Calculated properties

Ba3SrSn4O12 (Im-3m)
functional: rigid-ion Morse (force field)
conventional cell volume: 555.8 Å³
number of formula units Z: 2

Pd12In3Pb (Im-3m)
functional: DFT-r2SCAN
conventional cell volume (Z = 2): 521.4 Å³

Zr4C3N (R-3m)
functional: SevenNet-l3i5 (machine-learned potential)
conventional cell volume (hexagonal axes, 24 atoms): 311.7 Å³

RuPd₂Sc₃ (P4/mmm, tetragonal)
functional: DFT-PBEsol
conventional cell volume (Z = 1): 101.1 Å³
volume per atom: 16.86 Å³

Al₂ScYO₆ (I4̄2m, tetragonal)
functional: SevenNet-l3i5+D3(BJ) (machine-learned potential)
conventional cell volume: 194.8 Å³
number of formula units Z: 2
volume per atom: 9.739 Å³

antifluorite Mg₂Si
functional: optB88-vdW
conventional cell volume: 256.1 Å³
number of formula units Z: 4
volume per atom: 21.34 Å³

ZrCo2In (Fm-3m)
functional: PET-OMat-S (machine-learned potential)
conventional cell volume (Z = 4): 247.9 Å³

Al₂GaN₃ (Cmc2₁, orthorhombic)
functional: DFT (LDA)
conventional cell volume (Z = 4): 252.7 Å³

Ga₂Y₃Si₂ (C2/m, monoclinic)
functional: DFT-r2SCAN
conventional cell volume (14 atoms): 302.4 Å³

Sc2MgIr4In (P4/mmm)
functional: DFT-r2SCAN
conventional cell volume: 128.8 Å³
number of formula units Z: 1
volume per atom: 16.10 Å³

In₂Ag₂GeSe₆ (Cc, monoclinic)
functional: vdW-DF3-opt2
conventional cell volume: 1151 Å³
number of formula units Z: 4

K8Li8Cd3S11 (I-4m2)
functional: r²SCAN+rVV10
conventional cell volume: 1313 Å³
number of atoms in the cell: 60
volume per atom: 21.89 Å³

L21 SnFeRu₂
functional: MACE-MPA-0 (machine-learned potential)
conventional cell volume: 243.1 Å³
number of atoms in the cell: 16

SnNbPb₂O₆ (Pmm2, orthorhombic)
functional: MACE-MPA-0 (machine-learned potential)
conventional cell volume (10 atoms): 161.1 Å³

WNbB₂ (Amm2, orthorhombic)
functional: MACE-MPA-0 (machine-learned potential)
conventional cell volume: 87.64 Å³
number of formula units Z: 2

ZnLaKS₃ (Pnma, orthorhombic)
functional: DFT-r2SCAN
conventional cell volume: 583.7 Å³
number of formula units Z: 4
volume per atom: 24.32 Å³

GaAgS₂ (P3m1, trigonal)
functional: DFT-PBEsol
conventional cell volume: 73.36 Å³
number of formula units Z: 1

AlMgLa₃BaO₈ (Amm2, orthorhombic)
functional: DFT-r2SCAN
conventional cell volume: 381.4 Å³
number of atoms in the cell: 28

AgScSr₂Te₄ (P2/m, monoclinic)
functional: PET-OMAD-S (machine-learned potential)
conventional cell volume: 242.4 Å³
number of atoms in the cell: 8

OsReB₃ (Pnnm, orthorhombic)
functional: DFT-r2SCAN
conventional cell volume: 191.4 Å³
number of formula units Z: 4

PdPt₃ (I4/mmm, tetragonal)
functional: EAM (force field)
conventional cell volume (8 atoms): 119.2 Å³
volume per atom: 14.90 Å³

WCu₁₆Lu₁₅O₄₈ (Cm, monoclinic)
functional: r²SCAN+U
conventional cell volume: 1730 Å³
number of formula units Z: 2

ordered InAs₀.₅Sb₀.₅ (P3m1, trigonal)
functional: DFT-PBE
conventional cell volume: 132.1 Å³
number of atoms in the cell: 4
volume per atom: 33.03 Å³

MnRbO₂ (P1̄, triclinic)
functional: DFT-r2SCAN
conventional cell volume (Z = 6): 409.2 Å³
volume per atom: 17.05 Å³